Calculated properties

Q: What does harmonic phonons (r2SCAN+U, with PBEsol+U's Born charges) give for CaV2O4 (calcium vanadium oxide) [P21/c]?
A: The lowest q = 0 optical phonon wavenumber at the r2SCAN+U level (negative for an unstable mode) is 120 cm^-1, the r²SCAN+U mean phonon frequency ⟨ω⟩ is 370 cm^-1, the zero-point energy (r2SCAN+U) is 68.9 meV per atom and the highest r2SCAN+U phonon frequency is 689 cm^-1.

Q: What does harmonic phonons (r2SCAN+U, with PBEsol+U's Born charges) give for Mg3MnO4 (magnesium manganese oxide) [I4/mmm]?
A: The lowest q = 0 optical phonon wavenumber at the r2SCAN+U level (negative for an unstable mode) is 225 cm^-1, the r²SCAN+U mean phonon frequency ⟨ω⟩ is 358 cm^-1, the zero-point energy (r2SCAN+U) is 66.7 meV per atom, the highest r2SCAN+U phonon frequency is 661 cm^-1 and the harmonic volumetric heat capacity at 298 K (r2SCAN+U) is 3.276 MJ/(m³·K).